Calculated properties

With vdW-DF-C09, we obtain for an ultrathin sheet of NbSTe [R3m] (3-layer stack) a cleavage energy Ecl of 0.54 J/m². With PBE+D3(BJ), we obtain for an ultrathin sheet of 1T-SnSSe (layer count 1) a cleavage energy Ecl of 0.35 J/m². With DFT-LDA, we obtain for an ultrathin sheet of Pt2SSe3 [Cm] (2-layer stack) a cleavage energy Ecl of 0.49 J/m². With optB88-vdW, we obtain for an ultrathin sheet of SnTiSe4 [P2/m] (2-layer stack) (remark: doubtful: the cells may differ in a second way, such as a distortion that only some of them made, so their differences needn't come from the stated change) a cleavage energy Ecl of 0.38 J/m². Calculations on a sheet of monoclinic InSe [C2/m] (2 layers) with DFT-LDA yield a cleavage energy Ecl of 0.38 J/m². Calculations on a sheet of As [Cmce] (1 layer) with optB88-vdW yield a cleavage energy Ecl of 0.47 J/m². With PET-OMat-S+D3(BJ) (machine-learned potential), we obtain for an ultrathin sheet of Pb3CaI8 [P-3m1] (2-layer stack) a cleavage energy Ecl of 0.20 J/m². Calculations on an ultrathin sheet of Sn2SeS3 [P-3m1] (layer count 1) with MACE-MPA-0+D3(BJ) (machine-learned potential) yield a cleavage energy Ecl of 0.36 J/m².